Simulation summary

r2SCAN+U predicts that CrBF6 [#2] has a mass density of 2.84 g/cm³ and an energy above the lowest-energy combination of other phases of 8 meV/atom. r2SCAN+rVV10 gives AuVSe3 [#11] a mass density of 7.29 g/cm³, an energy above the lowest-energy combination of other phases of 20 meV/atom, an E_coh of 3.90 eV/atom and a total DOS at the Fermi energy of 0.17 per eV per atom. r2SCAN+rVV10 gives a-Si0.6Mg0.4O1.6 (remark: a learned potential made the glass) a ρ of 2.657 g/cm³, a Young's modulus E of 86.015 GPa, an average cation CN of 4.326, an average distance between bonded atoms of 1.805 Å and a ΔE_form of -2.973 eV/atom. r2SCAN+rVV10 predicts that TiNi3Sb4 [#156] has a mass density of 7.91 g/cm³, an E_coh of 4.17 eV/atom and a total DOS at the Fermi energy of 0.614 per eV per atom. r2SCAN+rVV10 gives amorphous Sb30Ge14Se40Te16 (remark: a learned potential made the glass) a ρ of 5.215 g/cm³, a Young's modulus E of 19.910 GPa, a CN_avg of 2.703, an average distance between bonded atoms of 2.652 Å and a ΔE_form of -0.109 eV/atom. r2SCAN+rVV10 gives a-Sn0.11Ge0.32Te0.28Se0.29 (remark: a learned potential made the glass) a ρ of 5.252 g/cm³, a Young's modulus E of 26.678 GPa, a CN_avg of 2.860, an average distance between bonded atoms of 2.634 Å and a ΔE_form of -0.112 eV/atom. r2SCAN+rVV10 predicts that a-Sn0.14Ge0.23Si0.06Te0.57 (remark: a learned potential made the glass) has a ρ of 5.49 g/cm³. r²SCAN gives Ta3PdNi2 [#123] a mass density of 14.42 g/cm³, an average nearest-neighbor distance of 2.693 Å, a cell parameter a of 2.764 Å, a unit cell dimension c of 11.56 Å and a mean Ni-site bond distance (CN = 12) of 2.713 Å. r2SCAN+rVV10 predicts that a-Ge0.37Sb0.14Te0.49 (remark: a learned potential made the glass) has a ρ of 5.608 g/cm³, a Young's modulus E of 26.555 GPa, a CN_avg of 2.937, an average distance between bonded atoms of 2.739 Å and a ΔE_form of 0.058 eV/atom. r²SCAN gives Ti2MoHg [Fm-3m] a mass density of 9.69 g/cm³, an energy above the lowest-energy combination of other phases of 130 meV/atom, an E_coh of 3.92 eV/atom and a total DOS at the Fermi energy of 0.82 per eV per atom. As measured, unstrained Au (fc cubic, Fm-3m) has a density of 19.3 g/cm³ (293 K). r²SCAN predicts that fcc Au (+1.2% [110] uniaxial strain) has a mass density of 18.64 g/cm³ and a first-shell Au bond distance (max.) of 2.953 Å. r²SCAN gives La5Cu4GaAl15 [I4] a mass density of 4.78 g/cm³, an energy above the lowest-energy combination of other phases of -13 meV/atom, an E_coh of 4.20 eV/atom and a total DOS at the Fermi energy of 0.19 per eV per atom. r2SCAN+rVV10 predicts that SrCaAu2As2 [#58] has a mass density of 8.02 g/cm³ and a total DOS at the Fermi energy of 0.031 per eV per atom. r2SCAN+rVV10 predicts that a-Ge0.05Te0.45Se0.5 (remark: a learned potential made the glass) has a ρ of 5.02 g/cm³. r²SCAN predicts that CeRh4Zn3 [#166] has a mass density of 10.32 g/cm³, an energy above the lowest-energy combination of other phases of 31 meV/atom, an E_coh of 4.34 eV/atom and a total DOS at the Fermi energy of 0.35 per eV per atom. r²SCAN predicts that Zr8N9 [#164] has a mass density of 6.84 g/cm³, an energy above the lowest-energy combination of other phases of 67 meV/atom, an E_coh of 7.04 eV/atom and a total DOS at the Fermi energy of 0.23 per eV per atom.